Computed values

| Compound | Space group | Method | Result |
|---|---|---|---|
| W2Se3S | Cm | rev-vdW-DF2 | volume of the unit cell 481.6 Å³; number of formula units Z 4; volume per atom 20.07 Å³ |
| AlAgCl5 | C2/m | r²SCAN+rVV10 | volume of the unit cell (28 atoms) 818.2 Å³; volume per atom 29.22 Å³ |